SrCaSb4O12 (P-31m) by MACE-MPA-0 (machine-learned potential) -> cell volume V (18 atoms) 260.5 Å³, volume per atom 14.47 Å³
PtAl (R$\bar{3}$m) by MACE-MPA-0 (machine-learned potential) -> cell volume V (hexagonal axes, 6 atoms) 90.17 Å³
Al2BiO5 (P21/m) by r²SCAN+rVV10 -> cell volume V 703.4 Å³, number of formula units Z 8
SrNi$_{2}$Ge$_{2}$ (I4/mmm) by GGA-PBEsol -> cell volume V (10 atoms) 173.0 Å³
RuNi$_{3}$Cu$_{4}$ (P$\bar{4}$m2) by LDA (remark: doubtful) -> cell volume V 87.07 Å³, number of atoms in the cell 8
Fe$_{2}$CrCGe (Cmcm) by GGA-PBE -> cell volume V 215.4 Å³, number of atoms in the cell 20
Sr$_{2}$MgH$_{6}$ (P$\bar{3}$m1) by LDA -> cell volume V 102.5 Å³, number of formula units Z 1
YBi$_{6}$S$_{4}$ (R$\bar{3}$m) by r²SCAN -> cell volume V (hexagonal axes) 1006 Å³, number of atoms in the cell 33
V$_{2}$Al (I4/mmm) by PET-OMat-S (machine-learned potential) -> cell volume V 85.78 Å³, number of formula units Z 2
Mo$_{3}$S$_{3}$Se$_{2}$Te (P3m1) by r²SCAN+D3(BJ) -> cell volume V 178.6 Å³, number of formula units Z 1
Cs$_{5}$ScWO$_{4}$(BO$_{3}$)$_{2}$ (P2$_{1}$) by r²SCAN -> cell volume V 943.9 Å³, number of formula units Z 2, volume per atom 24.84 Å³
Rb$_{2}$TlInTe$_{2}$ (Pm) by LDA -> cell volume V (Z = 2) 460.8 Å³, volume per atom 38.40 Å³
Rb5CuBiSb (R3m) by SevenNet-l3i5 (machine-learned potential) -> cell volume V (hexagonal axes) 1039 Å³, number of formula units Z 3
Cs2BaSrCl6 (P4/m) by ωB97X -> cell volume V 377.2 Å³, number of formula units Z 1
CuMn$_{5}$S$_{8}$ (F$\bar{4}$3m) by r²SCAN -> cell volume V (56 atoms) 1007 Å³, volume per atom 17.98 Å³
TaB (Cmcm) by GGA-PBEsol -> cell volume V 88.80 Å³, number of atoms in the cell 8
epsilon-HfH$_{2}$ (I4/mmm) by r²SCAN -> cell volume V 51.71 Å³, number of formula units Z 2
SnCaZn$_{2}$Hf$_{4}$O$_{12}$ (Immm) by GGA-PBEsol -> cell volume V 488.2 Å³, number of atoms in the cell 40
SnP (I4mm) by GGA-PBEsol -> cell volume V 86.61 Å³, number of formula units Z 2
wurtz-stannite Cu$_{2}$CdSiS$_{4}$ by AM05 -> cell volume V 304.3 Å³, number of formula units Z 2
SiGe (P4122) by GFN1-xTB (tight binding) -> cell volume V (8 atoms) 184.8 Å³, volume per atom 23.10 Å³
TbIrGa$_{3}$ (Pm$\bar{3}$m) by r²SCAN -> cell volume V 260.9 Å³, number of atoms in the cell 15
CoPt$_{2}$PdSi$_{4}$ (Pm) by r²SCAN -> cell volume V (Z = 1) 112.6 Å³, volume per atom 14.08 Å³
NaAlTe$_{2}$ (P$\bar{3}$m1) by BEEF-vdW -> cell volume V (Z = 1) 111.1 Å³
PS$_{2}$ (C2) by SCAN+rVV10 -> cell volume V 553.9 Å³, number of formula units Z 8, volume per atom 23.08 Å³
cubic diamond (C) by GGA-PBEsol -> cell volume V 44.78 Å³, number of atoms in the cell 8
Nb$_{2}$Rh$_{3}$ (Immm) by PET-MAD-S 1.6 (machine-learned potential) -> cell volume V (Z = 2) 154.3 Å³
calcite-type AlBO3 (R-3c) by GGA-PBE -> cell volume V (hexagonal axes, Z = 6) 244.7 Å³
RbCsAg2Te2 (P-3m1) by PET-MAD-S 1.6 (machine-learned potential) -> cell volume V 217.0 Å³, number of atoms in the cell 6, volume per atom 36.16 Å³
C3I3N3 (R-3c) by rVV10 -> cell volume V (hexagonal axes, Z = 6) 1153 Å³
HfSb$_{2}$ (I4/mmm) by MS1 -> cell volume V 133.4 Å³, number of formula units Z 2
Al$_{6}$Ga$_{2}$PAs$_{7}$ (Cm) by r²SCAN -> cell volume V (32 atoms) 724.1 Å³